First-principles data

| compound | space group | method | remark | result |
|---|---|---|---|---|
| Cu<sub>2</sub>Al<sub>2</sub>Se<sub>3</sub>S | C2 | r2SCAN+rVV10 | - | mass density 4.55 g/cm^3; energy relative to competing phases 4 meV per atom; cohesive energy 4.16 eV atom⁻¹ |
| Ta<sub>3</sub>Ir<sub>3</sub>Ge<sub>2</sub>Si | P-62m | LAK | doubtful: the average over energy may be far from the value at the Fermi level itself, and can even change the other way | DOS near E<sub>F</sub> (about ±0.2 eV) 0.738 states/eV per atom |